DFT results

At the r2SCAN level, ScZrCu (space group C2/m) shows a scandium 3d density of states at the Fermi energy per eV per scandium atom of 0.90, a zirconium 4d density of states at the Fermi energy per eV per zirconium atom of 0.84 and a copper 3d density of states at the Fermi energy per eV per copper atom of 0.11.
At the r2SCAN level, Ca4Ni3In16 (space group P4/mmm) shows an E_form of -0.35 eV atom⁻¹.
According to r²SCAN+rVV10 with HSE06 band edges, Mn substituting for Zn in ZnBr2 (space group I41/acd) (remark: further charges may be stable) has a trap level Et − Ev (+/0) of 0.31 eV, a trap depth Ec − Et (+/0) of 4.20 eV, a trap level Et − Ev (0/2-) of 4.44 eV and a trap depth Ec − Et (0/2-) of 0.08 eV.
At the r²SCAN+rVV10 level, C8H28Cu2N12O6S6 (space group P-1) shows a theoretical smallest valence-to-conduction band separation at the same k-point of 2.03 eV.
At the r2SCAN level, Rb3CO3F (space group R-3c) shows a K/G of 2.45, a longitudinal wave velocity of 3.48 km s⁻¹, a transverse wave speed cT of 1.79 km s⁻¹, a vm of 2.00 km s⁻¹, a Debye temperature TD of 225 K and a minimal lattice thermal conductivity (k_min) of 0.56 W/mK.
At the HSE06 level, ScMnSr2O6 (space group Fm-3m) shows a theoretical band gap in one spin channel of 4.43 eV.
At the HSE06 level, Pb5Mg (space group P-62m) shows a lowest optical-branch frequency at the BZ center (negative for an imaginary mode) of 15.51 1/cm.
According to r2SCAN, Na3SbS3 (space group P213) has an E_form of -1.04 eV atom⁻¹.
At the r²SCAN+rVV10 level, HgZn2O3 (space group Pc) shows an average volume per atom of 13.1 Å³/atom.
At the r2SCAN level, Al12Au7La2 (space group P-3) shows an average La Bader charge of 1.56 e, an average Au Bader charge of -3.27 e and an average Al Bader charge of 1.65 e.
At the r²SCAN+rVV10 with HSE06 band edges level, F substituting for S in NbAg3S4 (space group P-43m) (at the chemical potential limit most favorable to the defect) shows an E_f(q = +1, EF = E_VBM) of 0.94 eV, an E_f(q = 0, EF = E_VBM) of 2.34 eV and an E_f(q = -1, EF = E_VBM) of 4.19 eV.
According to r²SCAN with spin–orbit coupling, WFeRh2 (space group I4/mmm) has an orbital magnetic moment of iron with spins along c of 0.082 Bohr magnetons and an orbital contribution to the Fe magnetic moment with spins oriented along the a axis of 0.058 Bohr magnetons.
At the PBEsol level, GaAuBe2Se4 (space group I-42m) shows a bulk modulus K of 73 GPa.
At the r2SCAN level, LaNi2Si (space group Cmcm) shows a worst-axis ρ0λ of 20.2 ×10⁻¹⁶ Ω m².
According to r2SCAN, V2FeSe4 (space group Cm) has an electron effective mass at 10° from the normal to the ab plane of 1.2 m_e, a me* along b of 1.8 m_e and a me* (10° from [100]) of 5.1 m_e.
At the r²SCAN+rVV10 level, Ca6Bi2S9 (space group P-3m1) shows a density ρ of 3.86 g/cc, an E_compound − E_competing phases of 16 meV/atom and a cohesive energy of the solid of 4.58 eV atom⁻¹.
At the r2SCAN level, ZnAgLiF6 (space group P42nm) shows a net magnetic moment μ of 0.00 Bohr magnetons per atom.
According to r²SCAN with spin–orbit coupling, BaAuAs (space group P63/mmc) (remark: The undoped crystal's own electrons and holes change the coefficient by 10 μV/K or more up to 10²⁰ per cm³ at 300 K, up to 10²⁰ at 600 K and up to 10²⁰ at 900 K, and the second set's often at heavier doping and lower temperature too. Those values, of which some even have their sign reversed, hang on the overlap, and on giving electrons and holes the same relaxation time. r2SCAN can close a real gap) has a Seebeck coefficient S of the undoped material at 300 K of 15 uV/K and a Seebeck coefficient S of the undoped material at 900 K of -25 uV/K.
According to r²SCAN shifted to the HSE06 gap, BiLiKF6 (space group P-31c) has an α_dir(589 nm) of 0.00 per μm.
According to PBEsol, BaLaTi2O5 (space group P4/mmm) (remark: without LO-TO splitting) has a highest-frequency Γ mode without LO–TO splitting of 498 1/cm.
At the r2SCAN level, the 121Sb Mössbauer spectrum of La5Zn2Sb (space group I4/mcm) shows a Sb Mössbauer isomer shift with respect to InSb of 1.29 mm/s, an electric quadrupole interaction parameter eQV_zz for antimony of 6.13 mm/s, a Vzz(Sb) of -14.0 ×10²¹ V/m² and an antimony electric field gradient (EFG) asymmetry parameter of 0.00.
According to r2SCAN, Sr2LiGe6 (space group Amm2) has a net magnetic moment μ of 0.00 Bohr magnetons per atom.
According to r2SCAN, MoNb2Ti4 (space group P-1) has an average Ti Bader charge of 0.58 e, an average Nb Bader charge of -0.55 e and an average Mo Bader charge of -1.23 e.
At the r2SCAN level, Ti5FeNi4 (space group P4/mmm) shows a titanium 3d density of states at the Fermi energy per eV per titanium atom of 0.82, an iron 3d density of states at the Fermi energy per eV per iron atom of 0.50 and a nickel 3d density of states at the Fermi energy per eV per nickel atom of 0.51.